DFT results

Compound & Space group & Case & Method & Remark & Result \\
\hline
hafnium selenide HfSe$_3$ & P2$_1$/m, #11 & substitutional As on the Se site, site 2e at 0.61 0.25 0.83, in the growth that favours it most & r2SCAN+rVV10 with HSE06 band edges & - & formation energy with Fermi level at valence band top (charge +3) 1.79 eV; formation energy with Fermi level at valence band top (charge +2) 1.86 eV; formation energy with Fermi level at valence band top (charge +1) 1.56 eV; formation energy with Fermi level at valence band top (charge 0) 1.61 eV; formation energy with Fermi level at valence band top (charge -1) 2.13 eV \\
anatase TiO$_2$ & - & interstitial Pd atom, in the growth that favours it most & r2SCAN with HSE06 band edges & further charges may be stable & formation energy with Fermi level at valence band top (charge +4) -5.76 eV; formation energy with Fermi level at valence band top (charge +3) -3.96 eV; formation energy with Fermi level at valence band top (charge +2) -2.99 eV; formation energy with Fermi level at valence band top (charge 0) 3.11 eV \\
Na2Cu4S3 & C2/m & interstitial H, in the growth that favours it most & r2SCAN with HSE06 band edges & - & formation energy with Fermi level at valence band top (charge +1) 1.35 eV; formation energy with Fermi level at valence band top (charge -1) 1.80 eV \\
gallium aluminum oxide Ga$_3$AlO$_6$ & R$\bar{3}$, #148 & interstitial O, in the growth that favours it most & r2SCAN with HSE06 band edges & - & formation energy with Fermi level at valence band top (charge +2) 2.23 eV; formation energy with Fermi level at valence band top (charge +1) 2.98 eV; formation energy with Fermi level at valence band top (charge 0) 4.38 eV; formation energy with Fermi level at valence band top (charge -1) 8.18 eV; formation energy with Fermi level at valence band top (charge -2) 11.34 eV \\
Ag$_2$In$_2$SeS$_3$ & C2, #5 & Se vacancy, in the growth that favours it most & r2SCAN+rVV10 with HSE06 band edges & further charges may be stable & formation energy with Fermi level at valence band top (charge +2) 1.23 eV; formation energy with Fermi level at valence band top (charge 0) 1.75 eV; formation energy with Fermi level at valence band top (charge -1) 3.03 eV; formation energy with Fermi level at valence band top (charge -2) 4.76 eV \\
barium magnesium phosphide BaMg$_2$P$_2$ & P$\bar{3}$m1, #164 & substitutional C on the P site, in the growth that favours it most & r2SCAN+rVV10 with HSE06 band edges & - & formation energy with Fermi level at valence band top (charge +2) 2.96 eV; formation energy with Fermi level at valence band top (charge +1) 2.26 eV; formation energy with Fermi level at valence band top (charge 0) 2.48 eV; formation energy with Fermi level at valence band top (charge -1) 3.28 eV \\
La3CuSiS7 & P63 & Si on Cu's site, in the growth that favours it most & r2SCAN with HSE06 band edges & further charges may be stable & formation energy with Fermi level at valence band top (charge +3) -2.76 eV; formation energy with Fermi level at valence band top (charge +2) -1.80 eV; formation energy with Fermi level at valence band top (charge +1) -0.20 eV; formation energy with Fermi level at valence band top (charge -1) 4.70 eV \\
Ba$_5$Se$_4$S & Immm, #71 & interstitial Se, in the growth that favours it most & r2SCAN+rVV10 with HSE06 band edges & further charges may be stable & formation energy with Fermi level at valence band top (charge +2) 0.40 eV \\
Mg$_5$SeS$_4$ & I4/mmm, #139 & substitutional N on the Se site, in the growth that favours it most & r2SCAN with HSE06 band edges & further charges may be stable & formation energy with Fermi level at valence band top (charge 0) 1.99 eV; formation energy with Fermi level at valence band top (charge -1) 2.65 eV \\
ZnSc2S4 & Fd-3m & S vacancy, in the growth that favours it most & r2SCAN with HSE06 band edges & further charges may be stable & formation energy with Fermi level at valence band top (charge +2) -1.29 eV; formation energy with Fermi level at valence band top (charge +1) 0.21 eV; formation energy with Fermi level at valence band top (charge 0) 1.76 eV \\
CuBSe2 & Pna21 & Si on B's site, in the growth that favours it most & r2SCAN with HSE06 band edges & - & formation energy with Fermi level at valence band top (charge +1) 0.58 eV; formation energy with Fermi level at valence band top (charge 0) 2.30 eV; formation energy with Fermi level at valence band top (charge -1) 3.40 eV \\
Na2BeSiO4 & P21/c & F on O's site, site 4e at 0.06 0.24 0.38, in the growth that favours it most & r2SCAN with HSE06 band edges & - & formation energy with Fermi level at valence band top (charge +1) -3.02 eV; formation energy with Fermi level at valence band top (charge -1) 8.07 eV \\
Bi2Te2O5(TeO3)2 & P21/c & Cl on O's site, site 4e at 0.06 0.65 0.34, in the growth that favours it most & r2SCAN with HSE06 band edges & further charges may be stable & formation energy with Fermi level at valence band top (charge +1) -1.00 eV \\
calcium magnesium silicide CaMgSi & Pnma, #62 & substitutional Li on the Ca site, in the growth that favours it most & r2SCAN with HSE06 band edges & - & formation energy with Fermi level at valence band top (charge 0) 0.40 eV; formation energy with Fermi level at valence band top (charge -1) 0.40 eV \\
CuPt-ordered InGaP$_2$ & R3m, #160 & interstitial Ga, in the growth that favours it most & r2SCAN with HSE06 band edges & further charges may be stable & formation energy with Fermi level at valence band top (charge +3) 1.26 eV; formation energy with Fermi level at valence band top (charge +2) 1.65 eV; formation energy with Fermi level at valence band top (charge +1) 2.23 eV; formation energy with Fermi level at valence band top (charge 0) 3.71 eV \\
thallium neodymium sulfide TlNdS$_2$ & R$\bar{3}$m, #166 & S-on-Tl antisite, in the growth that favours it most & r2SCAN+rVV10 with HSE06 band edges & - & formation energy with Fermi level at valence band top (charge 0) 1.82 eV; formation energy with Fermi level at valence band top (charge -1) 1.83 eV \\